formula & space group & system & method & remark & result & experiment \\
\hline
HgAl$_2$Cl$_8$ & C2/c & - & r²SCAN+rVV10 shifted to the HSE06 gap & - & n(0) 1.76; high-frequency dielectric constant 3.11; RI at 589 nm 1.80; static electronic birefringence 0.023; 589 nm birefringence 0.028; V$_d$ 29 & - \\
RbCdCl3 & Pnma & Cd on Rb's site & HSE & - & (+/0) level relative to the valence band maximum 3.75 eV; (+/0) level's depth below the conduction band minimum 1.37 eV; (0/−) level relative to the valence band maximum 3.99 eV; (0/−) level's depth below the conduction band minimum 1.13 eV & - \\
Zr$_2$Rh$_5$Ga & Pbam & - & r²SCAN & - & calculated bandgap 0.00 eV & - \\
LiPb2Br6 & Pnnm & - & r²SCAN+rVV10 & - & ω$_p$ 1.34 eV; root mean square (RMS) electron velocity on the Fermi surface 1.70 ×10⁵ m/s; ρλ 51.0 ×10⁻¹⁶ Ω m²; minimum plasma frequency 1.04 eV; Drude plasma energy (maximum over directions) 1.62 eV; best-axis ρλ 32.5 ×10⁻¹⁶ Ω m² & - \\
ordered Hf$_2$CoAs$_{0.5}$P$_{0.5}$ & Pm & - & r²SCAN & - & Hf-5d N(E$_F$) per eV per Hf atom 0.60; Co-3d N(E$_F$) per eV per Co atom 0.70; As-4s N(E$_F$) per eV per As atom 0.010; As-4p N(E$_F$) per eV per As atom 0.16; P-3p N(E$_F$) per eV per P atom 0.14 & - \\
Ni$_2$Pd$_3$O$_8$ & C2/m & - & r²SCAN+U & - & C$_{46}$ -7.5 GPa & - \\
MgZr$_2$H$_6$ & P-3m1 & - & GGA-PBEsol & - & smallest principal value of the phonon-limited resistivity tensor at 300 K 19.13 μΩ cm; resistivity anisotropy ρ$_{max}$/ρ$_{min}$ 437.87; electron-phonon resistivity at 77 K in the Ziman approximation 4.49 μΩ cm; temperature coefficient of resistivity (TCR) due to electron-phonon scattering at 300 K 0.389 % per K; electron mean free time in the Drude model at 300 K 22.3 fs; PBEsol plasma energy 2.76 eV & - \\
monolayer HfS$_2$ stacked on monolayer PtTeSe & - & - & r²SCAN+rVV10 with HSE06 band edges & - & E$_c$(HfS$_2$) - E$_c$(PtTeSe) -0.316 eV & - \\
Li4(OH)3Br & P21/m & - & r²SCAN & - & Fröhlich coupling constant α for electrons 2.52; E$_b$ (electron polaron) 153 meV; e⁻ polaron eff. mass 0.91 m_e; hole polaron coupling constant (Froehlich alpha) 8.40; average energy of the polar longitudinal-optic modes 59 meV & - \\
Zr4FeGa & P4/mcc & (110) surface, 4.6 Å film & MACE-MPA-0 (machine-learned potential) & - & specific surface energy 1.64 J/m^2 & - \\
C8H8BiCl3N4 & P-1 & - & HSE & - & calculated bandgap 3.68 eV & - \\
ScZrPdAu & F-43m & - & r²SCAN & - & unscreened plasma energy of the conduction electrons 5.14 eV; lowest plasmon energy 12.16 eV; negative of the ratio of the real to the imaginary part of the permittivity at 633 nm 0.68; absorptance averaged over the solar spectrum in the opaque limit 40 %; VLT (10 nm film) 54 %; interband ε$_2$ averaged over 800–2500 nm 23 & - \\
AuInSn & F-43m & - & r²SCAN & - & λ$_{dip}$ (reflectance) 440 nm; reflectivity at the bottom of the spectral dip 62 % & - \\
Sc3Ir2PdSn3 & P-62m & - & r²SCAN & metallic, and in good metals electrons carry most of the heat & electronic thermal conductivity LσT at 300 K (Wiedemann–Franz) 15 W/m-K; K/G 2.04; longitudinal sound velocity v$_L$ 4.80 km/s; transverse sound velocity 2.61 km/s; Debye-averaged speed of sound 2.91 km/s; θ$_D$ 327 K; lower limit of lattice thermal conductivity 0.79 W/m-K & - \\
ZnTa2O6 & P42/mnm & - & revPBE+D3 & - & calculated bandgap 2.96 eV & ZnTa2O6 (Pbcn): band gap 4.36 eV \\
Ti$_5$MoSn$_2$ & I4/mmm & - & r²SCAN & - & average Bader charge of Ti 0.78 e; average Bader charge of Mo -1.54 e; average Bader charge of Sn -1.19 e & - \\